{"compound": "ZrPdPb intermetallic", "space_group": "No. 216", "method": "DFT-r2SCAN", "volume of the unit cell (Z = 32) [Å³]": 2122}
{"compound": "Ba2CdP2 (barium cadmium phosphide)", "space_group": "No. 36", "method": "DFT-PBEsol", "volume of the unit cell [Å³]": 591.6, "number of formula units Z": 4}
{"compound": "Ga4P3F3", "space_group": "Cm", "method": "WC", "volume of the unit cell [Å³]": 343.5, "number of atoms in the cell": 20, "volume per atom [Å³]": 17.18}
{"compound": "Cu5 F1 Te2", "space_group": "No. 2", "method": "r2SCAN+rVV10", "volume of the unit cell [Å³]": 551.7, "number of atoms in the cell": 32}
{"compound": "TaWB", "space_group": "P4/mbm", "method": "DFT (LDA)", "volume of the unit cell (12 atoms) [Å³]": 150.2}
{"compound": "Bi2 S1 Sc4 Se1", "space_group": "No. 119", "method": "DFT-PBEsol", "volume of the unit cell [Å³]": 359.3, "number of formula units Z": 2}
{"compound": "Al1 As4 Ga6 N3", "space_group": "No. 44", "method": "PET-MAD-S 1.6 (machine-learned potential)", "volume of the unit cell (28 atoms) [Å³]": 481.8, "volume per atom [Å³]": 17.21}
{"compound": "NaLiAl2S4", "space_group": "C2221", "method": "MACE-MPA-0 (machine-learned potential)", "volume of the unit cell [Å³]": 714.6, "number of formula units Z": 4}
{"compound": "RbMg4Sb3 (rubidium magnesium antimonide)", "space_group": "No. 166", "method": "DFT-r2SCAN", "volume of the unit cell (hexagonal axes, 24 atoms) [Å³]": 756.3}
{"compound": "YFeIrSi2 (yttrium iron iridium silicide)", "space_group": "No. 119", "method": "SevenNet-l3i5 (machine-learned potential)", "volume of the unit cell (10 atoms) [Å³]": 159.3}
{"compound": "Ti3NbCo8 intermetallic", "space_group": "No. 115", "method": "DFT-PBEsol", "volume of the unit cell [Å³]": 142.8, "number of atoms in the cell": 12}
{"compound": "Bi2 O2 Te1", "space_group": "No. 139", "method": "DFT-HSE06", "volume of the unit cell [Å³]": 200.8, "number of formula units Z": 2}
{"compound": "hP12-WB2", "space_group": "P63/mmc", "method": "DFT-PBE", "volume of the unit cell [Å³]": 110.6, "number of atoms in the cell": 12}
{"compound": "BaAg2GeSe4", "space_group": "I222", "method": "MACE-MPA-0 (machine-learned potential)", "volume of the unit cell [Å³]": 440.8, "number of formula units Z": 2}
{"compound": "TaIr", "space_group": "Pmma", "method": "r2SCAN+rVV10", "volume of the unit cell (4 atoms) [Å³]": 63.24, "volume per atom [Å³]": 15.81}
{"compound": "RuIr2Te6", "space_group": "C2/m", "method": "DFT-HSE06", "volume of the unit cell [Å³]": 436.5, "number of atoms in the cell": 18}
{"compound": "NiAgIn", "space_group": "F-43m", "method": "DFT-PBEsol", "volume of the unit cell [Å³]": 214.6, "number of formula units Z": 4, "volume per atom [Å³]": 17.88}
{"compound": "K2TaNbO6 (potassium tantalum niobium oxide)", "space_group": "No. 160", "method": "DFT-PBE", "volume of the unit cell (hexagonal axes, 30 atoms) [Å³]": 397.1}
{"compound": "Mg3ZnTe4", "space_group": "P-43m", "method": "r2SCAN+rVV10", "volume of the unit cell [Å³]": 256.5, "number of atoms in the cell": 8}
{"compound": "IrRh2Al3 intermetallic", "space_group": "No. 123", "method": "PET-OMat-S (machine-learned potential)", "volume of the unit cell [Å³]": 81.40, "number of atoms in the cell": 6, "volume per atom [Å³]": 13.57}
{"compound": "TaVSe5 (tantalum vanadium selenide)", "space_group": "No. 107", "method": "DFT-PBEsol", "volume of the unit cell [Å³]": 507.3, "number of formula units Z": 2}
{"compound": "ZrTiPd2Cu2In2", "space_group": "P-4m2", "method": "DFT-HSE06", "volume of the unit cell [Å³]": 131.8, "number of formula units Z": 1}
{"compound": "Ge1 O6 Te2", "space_group": "No. 14", "method": "DFT-PBEsol", "volume of the unit cell [Å³]": 266.2, "number of formula units Z": 2}
{"compound": "VIr intermetallic", "space_group": "No. 12", "method": "DFT-HSE06", "volume of the unit cell [Å³]": 53.76, "number of formula units Z": 2, "volume per atom [Å³]": 13.44}